Calculated properties

According to r²SCAN+U, AgCoF₃(112̄0) (space group R3̄c, No. 167) (terminated by 2 F, with F beneath) has a theoretical E_g(surface) of 2.03 eV.